Calculated properties

MgGeAs2 (space group P3m1)
functional: LDA
unit cell volume (4 atoms): 98.16 Å³